Computed values

1. TiPt4Al (Cmmm): HSE cell volume (Z = 2) 179.5 Å³
2. ordered Sr0.5Ca0.5O2H (P2/m): r²SCAN unit-cell volume (16 atoms) 202.7 Å³, volume per atom 12.67 Å³
3. thallium tetrafluoroaluminate (TlAlF4) (P4/mmm): GGA-PBEsol volume of the unit cell (6 atoms) 84.02 Å³
4. Cr3Ni3C (Fd-3m): r²SCAN unit-cell volume (112 atoms) 1222 Å³, volume per atom 10.91 Å³